Computed values

* Cu2SiSe3 (Cc, No. 9), H in an interstitial position: the study of a defect in HSE06 (with r2SCAN's lattice and size correction) donor level below the CBM (HSE06) 1.06 eV, defect acceptor ionization energy EA − EV calculated with HSE06 0.44 eV, HSE06 depth of the defect's deepest level from the nearer band edge 0.44 eV, formation energy of interstitial H⁺ at the valence band maximum (HSE06, relative to H2 gas) 1.30 eV
* PbS (Cmcm, No. 63), substitutional Na on the Pb site: the study of a defect in HSE06 (with r2SCAN+rVV10's lattice and size correction) donor level below the CBM (HSE06) 1.37 eV, defect acceptor ionization energy EA − EV calculated with HSE06 0.29 eV, HSE06 depth of the defect's deepest level from the nearer band edge 0.29 eV